Simulation summary

[PBEsol+DMFT] CrP2Se6 [R3]: long-time d-shell moment in the paramagnet (maximum over sites) = 2.933 μB, maximum equal-time d-shell moment = 3.243 μB
[PBEsol+DMFT] rhombohedral F6PdPt [R-3, rhombohedral], under uniaxial strain of +1% in the [0001] direction, other dimensions fixed: long-time d-shell moment in the paramagnet (maximum over sites) = 1.766 μB, maximum equal-time d-shell moment = 1.834 μB
[PBEsol+DMFT] orthorhombic AlNi [Pmmn, orthorhombic]: long-time d-shell moment in the paramagnet (maximum over sites) = 0.062 μB, maximum equal-time d-shell moment = 0.958 μB, m*/m_band = 1.220
[PBEsol+DMFT] TiVRhGa [F-43m], (110) surface, 8.6 Å film: long-time d-shell moment in the paramagnet (maximum over sites) = 2.797 μB, maximum equal-time d-shell moment = 3.118 μB
[PBEsol+DMFT] tetragonal AsGeV [I4mm, tetragonal], cell parameters taken from NbGeAs: long-time d-shell moment in the paramagnet (maximum over sites) = 0.420 μB, maximum equal-time d-shell moment = 1.979 μB, m*/m_band = 1.392
[PBEsol+DMFT] hexagonal IrNi5 [P-62m, hexagonal], +0.75% (0001) biaxial strain: long-time d-shell moment in the paramagnet (maximum over sites) = 0.288 μB, maximum equal-time d-shell moment = 1.062 μB, m*/m_band = 1.764
[PBEsol+DMFT] tetragonal Co3HfSc2 [P4/mmm, tetragonal]: long-time d-shell moment in the paramagnet (maximum over sites) = 0.349 μB, maximum equal-time d-shell moment = 1.454 μB, m*/m_band = 1.632
[PBEsol+DMFT] orthorhombic B4Mn [Pnnm, orthorhombic]: long-time d-shell moment in the paramagnet (maximum over sites) = 0.446 μB, maximum equal-time d-shell moment = 1.793 μB, m*/m_band = 1.860
[PBEsol+DMFT] RuC4O4 [Ibam]: long-time d-shell moment in the paramagnet (maximum over sites) = 0.009 μB, maximum equal-time d-shell moment = 1.409 μB
[PBEsol+DMFT] 2H-CuO2Sc [P63/mmc, hexagonal], Nb substitutional on Sc (NbSc), site fraction 1/8: long-time d-shell moment in the paramagnet (maximum over sites) = 1.691 μB, maximum equal-time d-shell moment = 2.022 μB
[PBEsol+DMFT] rhombohedral Co7Ir2Y3 [R-3m, rhombohedral]: long-time d-shell moment in the paramagnet (maximum over sites) = 0.586 μB, maximum equal-time d-shell moment = 1.532 μB, m*/m_band = 1.580
[PBEsol+DMFT] WMn2B4 [Immm], +4.5% biaxial strain in the (010) plane, other dimensions held: long-time d-shell moment in the paramagnet (maximum over sites) = 1.619 μB, maximum equal-time d-shell moment = 2.423 μB